DFT results

Q: What does DFT-r2SCAN give for Bi3Zr3CsTe (No. 166)?
A: The volume of the conventional unit cell (hexagonal axes, Z = 6) is 1565 Å³ and the volume per atom is 32.60 Å³.

Task: estimate the PBE0 result for ZnRuSrH6 (No. 160).
Answer: volume of the conventional unit cell (hexagonal axes) 291.5 Å³ and number of formula units Z 3

Task: estimate the DFT-r2SCAN result for Tl2Te5 (I4/m).
Answer: volume of the conventional unit cell (Z = 2) 514.5 Å³

Q: What does r²SCAN+rVV10 give for NbSr3As3O (No. 62)?
A: The volume of the conventional unit cell is 884.2 Å³, the number of formula units Z is 4 and the volume per atom is 27.63 Å³.

Task: estimate the MACE-MPA-0 (machine-learned potential) result for Ag2P2O7 (No. 12).
Answer: volume of the conventional unit cell 302.5 Å³ and number of formula units Z 2

Task: estimate the DFT-PBEsol result for VHfO4 (No. 129).
Answer: volume of the conventional unit cell (12 atoms) 115.7 Å³

Task: estimate the DFT-PBEsol result for YSc4GaN6 (P3m1) (remark: doubtful: it relaxed to a cell whose proportions differ from the given one's by over 8%).
Answer: volume of the conventional unit cell 136.3 Å³ and number of atoms in the cell 12

Q: What does r²SCAN+U give for MnSr4O5 (No. 11)?
A: The volume of the conventional unit cell is 317.8 Å³ and the number of atoms in the cell is 20.